Simulation summary

Q: What does r2SCAN give for CsCl-type TiTc?
A: The work of adhesion W$_{ad}$ on Cu(001) (r2SCAN) is 3.59 J/m2.